Calculated properties

Calculations on LaHfNi$_2$Si$_2$ (#164) with r2SCAN meta-GGA yield a density of states at the Fermi level with spin-orbit coupling of 0.52 per eV per atom and an E$_{coh}$ with spin-orbit coupling of 5.55 eV/atom. With r2SCAN meta-GGA, we obtain for Ni$_9$Ga$_2$Te (#123) (remark: metallic, and in good metals electrons carry most of the heat) a Pugh's ratio B/G of 2.29, a longitudinal wave speed c$_L$ of 5.63 km s⁻¹, a shear sound velocity of 2.96 km s⁻¹, an average elastic wave velocity v$_m$ of 3.31 km s⁻¹, a Θ$_D$ of 435 K and a κ$_L$,min of 1.3 W/(m K). Calculations on Sb-121 Mossbauer data on Sr$_2$GaSbAs (#11) with r2SCAN+rVV10 yield a chemical isomer shift of antimony with respect to InSb of 0.28 mm/s, an eQV_zz(Sb) of 6.79 mm/s, an EFG tensor eigenvalue V$_{zz}$ for Sb of -15.5 ×10²¹ V/m² and a quadrupole asymmetry parameter for antimony of 0.96. Calculations on Sc$_3$NiPt$_2$Sn$_3$ (#189) with r2SCAN meta-GGA yield an enthalpy of formation of -0.97 eV/atom.